DFT results

Task: estimate the PBEsol result for SrN6 [Fddd].
Answer: cell volume V 822.0 Å³ and number of atoms in the cell 56

Q: What does PBEsol give for BaSrTi2O6 [R3m]?
A: The unit-cell volume (hexagonal axes) is 367.5 Å³ and the number of atoms in the cell is 30.

Task: estimate the WC result for Hg4SeS3 [P-43m].
Answer: cell volume V 215.4 Å³ and number of formula units Z 1

Task: estimate the AM05 result for wurtzite AlN [P63mc].
Answer: unit cell volume 42.01 Å³ and number of formula units Z 2